Simulation summary

compound, symmetry, method, result
RhAgF₄, #14, PBEsol+DMFT, largest lasting moment of a d shell in the paramagnet 0.019 μB; largest instantaneous moment of a d shell 0.815 μB
GaCa, #63, r2SCAN, mean phonon frequency (Ca) 152 cm-1; mean phonon frequency (Ga) 118 cm-1